Calculations on Ca5Mn3Cl16 in Cm with r2SCAN+U+rVV10 yield a computed minimum direct energy gap of 4.47 eV.